Calculated properties

According to DFT-HSE06, a pair made of a substitutional Al impurity at the In site and a substitutional Zn impurity at the In site in cubic In2O3 has a binding energy (positive if they attract) (Fermi level at mid-gap) of 0.01 eV, a binding energy (positive if they attract) (Fermi level at the conduction band's bottom) of 0.01 eV and a binding energy (positive if they attract) (between neutral defects) of 0.29 eV.